Compound & Symmetry & Functional & Result \\
\hline
BN & Fmm2 & LDA & cell volume V 70.70 Å³; number of formula units Z 4 \\
α-CsCl & - & PBE+D3(BJ) & cell volume V 70.65 Å³; number of atoms in the cell 2 \\
In2PAs & Pmn2_1 & PET-MAD-S 1.6 (machine-learned potential) & cell volume V 432.4 Å³; number of formula units Z 4 \\
Cu3Cd2O5 & Cmmm & r2SCAN & cell volume V (Z = 2) 230.4 Å³; volume per atom 11.52 Å³ \\
IrAlF6 & R-3 & BLYP & cell volume V (hexagonal axes, Z = 3) 302.2 Å³ \\
In4Sn3PbTe4 & Pm & rVV10 & cell volume V (Z = 1) 457.5 Å³ \\
HfTiS4 & Pmmn & PBE & cell volume V 283.3 Å³; number of formula units Z 2 \\
La4N3 & R-3m & r2SCAN+rVV10 & cell volume V (hexagonal axes) 457.2 Å³; number of atoms in the cell 21; volume per atom 21.77 Å³ \\
Bi3AsSe3 & P2_1/m & r2SCAN+rVV10 & cell volume V 415.1 Å³; number of atoms in the cell 14 \\
CuZn2GaTe4 & I-42m & HSEsol & cell volume V (16 atoms) 437.0 Å³ \\
W6B & C2/m & r2SCAN & cell volume V (Z = 20) 2017 Å³ \\
Ga4Al2N3P3 & P3m1 & SevenNet-l3i5 (machine-learned potential) & cell volume V (Z = 1) 189.4 Å³; volume per atom 15.79 Å³ \\
CuCl & Pm-3m & GFN1-xTB (tight binding) & cell volume V 31.31 Å³; number of atoms in the cell 2; volume per atom 15.65 Å³ \\
Ge7Sn & P3m1 & revTPSS & cell volume V 196.9 Å³; number of formula units Z 1 \\
TaWN2 & P3m1 & MACE-MPA-0 (machine-learned potential) & cell volume V (8 atoms) 96.97 Å³ \\
Rb2LiVI6 & C2/m & r2SCAN+U+rVV10 & cell volume V (20 atoms) 735.8 Å³ \\
IrTaO4 & I4_1md & LDA & cell volume V (24 atoms) 263.0 Å³ \\
SnSi3 & Pmm2 & HISS & cell volume V 184.1 Å³; number of formula units Z 2 \\
ZrMoC & I4_1md & r2SCAN & cell volume V (Z = 4) 177.7 Å³ \\
VN & I41md & r2SCAN+rVV10 & cell volume V (Z = 4) 67.95 Å³ \\
GaAl4As4Bi & I-4m2 & PET-OMat-S (machine-learned potential) & cell volume V (Z = 2) 507.2 Å³ \\
Ir2Rh2Cu & Cm & PBEsol & cell volume V (10 atoms) 133.6 Å³ \\
La4AsO2 & P1 & r2SCAN+rVV10 & cell volume V (77 atoms) 1833 Å³; volume per atom 23.80 Å³ \\
TiWCo6 & Fm-3m & LDA & cell volume V (32 atoms) 345.7 Å³ \\
Ni4SnGeS8 & F-43m & PET-OMat-S (machine-learned potential) & cell volume V 1006 Å³; number of formula units Z 4 \\
ordered Mg0.5Zn0.5S & P4_12_12 & r2SCANh & cell volume V 352.5 Å³; number of atoms in the cell 16 \\
NbCr2P & Cmcm & r2SCAN & cell volume V 221.8 Å³; number of formula units Z 4 \\
PdGe & R-3m & r2SCAN+SOC & cell volume V (hexagonal axes) 209.6 Å³; number of formula units Z 6 \\
Mg2In2S3Te2 & P-3m1 & MACE-MPA-0+D3(BJ) (machine-learned potential) & cell volume V (9 atoms) 232.6 Å³ \\
FeNiCu2 & I-4m2 & MACE-MPA-0 (machine-learned potential) & cell volume V 93.95 Å³; number of atoms in the cell 8 \\
Sc3Ti2N5 & C2/m & r2SCAN & cell volume V (20 atoms) 210.0 Å³ \\
NaNi2In2 & P-1 & HISS & cell volume V 98.66 Å³; number of atoms in the cell 5 \\